Computed values

- AgBiSeTe in R3m: DFT-PBE (remark: doubtful: the k-points may have missed a band edge, or a crossing of bands) effective mass of electrons 0.34 m_0